Computed values

| compound | symmetry | theory | result |
|---|---|---|---|
| Mo3W | Immm, No. 71 | EAM (force field) | volume of the conventional unit cell 126.0 Å³; number of formula units Z 2; volume per atom 15.75 Å³ |
| Sc2O3 (scandium oxide) | R-3c, No. 167 | HSE06 | unit-cell volume (hexagonal axes, 30 atoms) 348.9 Å³ |
| NiF3 (nickel trifluoride) | R-3, No. 148 | r²SCAN | unit cell volume (hexagonal axes, Z = 6) 255.1 Å³ |
| MnMo2W | Imm2, No. 44 | MACE-MPA-0 (machine-learned potential) | cell volume V 119.4 Å³; number of formula units Z 2 |
| Zr2ScAg | P4mm, No. 99 | LDA | unit cell volume (Z = 1) 80.69 Å³ |
| Co4Fe | I4/mmm, No. 139 | PBEsol | unit cell volume (Z = 2) 105.5 Å³; volume per atom 10.55 Å³ |
| TaHfSr2O6 | P4/mcc, No. 124 | PBE | volume of the unit cell 272.9 Å³; number of formula units Z 2 |
| V7K3O16 | Cm, No. 8 | r2SCAN+U | unit cell volume 971.9 Å³; number of atoms in the cell 52 |
| ReFeTh2B8 | Amm2, No. 38 | PBEsol | unit cell volume 254.5 Å³; number of atoms in the cell 24 |
| Cs4La4Bi4SeS | Cmmm | r²SCAN | unit-cell volume 1267 Å³; number of formula units Z 2 |
| HfTa3C4 | I4/mmm, No. 139 | rev-vdW-DF2 | cell volume (Z = 2) 182.3 Å³ |
| CaY2S2F4 | I4/mmm | r²SCAN | unit cell volume 274.7 Å³; number of formula units Z 2 |